Calculated properties

r²SCAN+rVV10 gives trigonal KPdScCl6 (potassium palladium scandium chloride) (P312) a net magnetic moment of 0.00 μB/atom.
r²SCAN+rVV10 predicts that triclinic Li2PbCeCl8 (lithium lead cerium chloride) (P-1) has an electron density of states mass of 36 m_e, an effective density of conduction states at 300 K of 5.5e+21 per cm³, a distance to the next conduction band of 0.14 eV, a hole mass of 4.2 m_e, a hole density of states mass of 6.0 m_e and an effective density of valence states at 300 K of 3.7e+20 per cm³.
DFT-PBEsol gives orthorhombic ordered Pt2Si0.5Ge0.5 (Imma) a density of states within about 0.4 eV of the Fermi level of 0.249 states/eV per atom.
DFT-r2SCAN predicts that orthorhombic V-Mn-Rh compound VMn3Rh4 (Pmmm) has a net magnetic moment of 1.77 μB/atom.